{"compound": "Ta2O5", "space_group": "Cm", "system": "interstitial O", "method": "HSE06 hybrid DFT", "remark": "further charges may be stable", "(2+/3+) defect level above the top of the valence band [eV]": 0.70, "(2+/3+) defect level below the bottom of the conduction band [eV]": 3.94, "(2-/2+) defect level above the top of the valence band [eV]": 1.45, "(2-/2+) defect level below the bottom of the conduction band [eV]": 3.18}
{"compound": "Ba2LaTaS6", "space_group": "R-3", "method": "r2SCAN meta-GGA", "lowest optical-branch frequency at the BZ center (negative for an imaginary mode) [cm⁻¹]": 41.04, "mean high-frequency relative permittivity": 7.196, "directionally averaged long-wavelength refractive index": 2.683}
{"compound": "Y4MnOSe6", "space_group": "P63mc", "method": "r2SCAN meta-GGA", "magnetic moment per atom [μB/atom]": 0.0}
{"compound": "CaMn4S8", "space_group": "R-3m", "method": "r2SCAN meta-GGA", "zz component of the Ca electric-field-gradient tensor in its principal axis system [×10²¹ V/m²]": 0.71, "quadrupole asymmetry parameter for calcium": 0.00, "abs(CQ) for Ca [MHz]": 0.702, "position of the highest-frequency peak in the calcium NQR spectrum [MHz]": 0.150}
{"compound": "Ag6Al5", "space_group": "Cm", "method": "r2SCAN meta-GGA", "second-order elastic constant C11 [GPa]": 144, "second-order elastic constant C12 [GPa]": 77.3, "second-order elastic constant C13 [GPa]": 88.4, "second-order elastic constant C22 [GPa]": 155, "second-order elastic constant C23 [GPa]": 71.2, "second-order elastic constant C33 [GPa]": 147}
{"compound": "In3AsSe3", "space_group": "Pmn21", "method": "r2SCAN+rVV10", "hydrostatic pressure coefficient of the energy gap [meV/GPa]": 21.6, "calculated volumetric deformation potential of the energy gap [eV]": -0.68, "calculated dE_g^dir/d ln V [eV]": -0.68, "bulk modulus −V(∂P/∂V) [GPa]": 31.6}
{"compound": "Rb6HBr3F2", "space_group": "C2/m", "method": "r2SCAN+rVV10", "electron effective mass along a direction 4° from [101] [m0]": 0.93, "conduction-band effective mass normal to that direction [m0]": 0.99}
{"compound": "Cmcm TaB(001)/Fm-3m PbS(100) stack", "method": "r2SCAN+rVV10", "remark": "this method failed a lab check: work of separation", "work of separation (WoS) [J m⁻²]": 2.01}
{"compound": "Zr4O5N2", "space_group": "P1", "method": "r2SCAN meta-GGA", "mean atoms-in-molecules (AIM) basin volume for Zr [Å³]": 10.3, "mean atoms-in-molecules (AIM) basin volume for O [Å³]": 12.1, "mean atoms-in-molecules (AIM) basin volume for N [Å³]": 15.0}
{"compound": "Mn2Ni9Ir", "space_group": "P4/mmm", "method": "r2SCAN meta-GGA", "zz component of the Mn electric-field-gradient tensor in its principal axis system [×10²¹ V/m²]": 0.08, "quadrupole asymmetry parameter for manganese": 0.00, "abs(CQ) for Mn [MHz]": 0.628, "position of the highest-frequency peak in the manganese NQR spectrum [MHz]": 0.188}
{"compound": "Fe2Al3", "space_group": "P-3m1", "method": "DFT-LDA", "remark": "not the ground state; doubtful", "atomic volume [Å³ per atom]": 13}
{"compound": "IrRh2Pt12", "space_group": "I4/m", "system": "P = 20 GPa", "method": "r2SCAN meta-GGA", "R(589 nm) [%]": 78.74, "optical extinction coefficient at a wavelength of 589 nm": 5.471, "refractive index at 193 nm": 0.949, "optical extinction coefficient at a wavelength of 193 nm": 1.566}